DFT results

formula, symmetry, system, theory, computed electronic band gap [eV], expt.
V₂Fe, P3̄m1, on the lattice of V2Ru, HISS+SOC, 0.00, -
CaCu₂SiS₄, I4̄2m, -, DFT-HSE06, 3.06, -
RbSb2S4, P-1, -, r2SCAN+rVV10, 1.41, -
SbGa₃Se₄Te₂, Cm, "+1.6% uniaxial strain along [100], other dimensions held", DFT-r2SCAN, 0.93, -
CsIn2P, I41/amd, -, DFT-HSE06, 0.00, -
Zn2Sn2Bi3As, C2, -, HSEsol+SOC, 0.00, -
CaS₂O₆, R3, -, optB88-vdW, 5.10, -
L21 MnPd₂In, -, -, HISS, 0.00, -
Au7Ni2, P-31m, -1% uniaxial strain along [1-100], HSEsol+SOC, 0.00, -
LaPd4Zn6, P-6m2, -, DFT-r2SCAN, 0.00, -
Rb₃Li₂RhF₉, P3̄m1, -, DFT-HSE06, 2.27, -
CsNiScBr₆, P312, -, r2SCAN+U+rVV10, 2.86, -
marcasite-type ruthenium diarsenide, Pnnm, on the r2SCAN structure, G₀W₀@PBE, 0.78, "optical gap 0.8 eV (300 K, direct, approximate)"
AgAu₂InBi₂, P4̄m2, -, DFT-PBEsol, 0.00, -
LiCuGa2O4, P-3m1, -, DFT-HSE06, 2.97, -
Mg₄HfAg₅(110) slab, P4/mmm, 9.0 Å film, DFT-HSE06, 0.00, -
AgPdH₃, P6₃/mmc, -, DFT-r2SCAN, 0.00, -
LiSc₂BiO₆, R3, -1.5% biaxial strain in the (0001) plane, DFT-HSE06, 4.03, -
Pt2CuGa2, P-3m1, -, DFT-HSE06, 0.00, -
MgCrVO₄, Imma, -, r2SCAN+U, 1.20, -
AuTi3S6, R-3, -, DFT-r2SCAN, 0.00, -
α-oxygen, C2/m, +1% uniaxial strain along [010], rVV10, 1.19, -
Rh₂PdZn₉, P4/mmm, -, DFT-r2SCAN, 0.00, -
KMnCl3, Pm-3m, -2% biaxial strain in the (111) plane, evGW@r2SCAN, 7.11, -
Sn₂PtS₆, C2/m, "two-dimensional crystal, 1 layer", HSE12s, 2.46, -
Mg2InSbO6, R3, -, DFT-HSE06, 4.07, -
Pt₈PdAl₂(001) slab, C2/m, 11.9 Å film, DFT-HSE06, 0.00, -
In₄N₃As, P3m1, -1.2% uniaxial strain along [0001], DFT-HSE06, 0.00, -
LiMnGe₂O₆, C2/c, -, DFT-HSE06, 3.32, -
K₆AsBi, P6̄m2, +1% biaxial strain in the (10-10) plane, DFT-HSE06, 0.47, -
Ba₂AlAgO₄, P4/mmm, -, DFT-HSE06, 3.11, -
Sr₂CuF₆, Cmce, -, DFT-HSE06, 5.56, -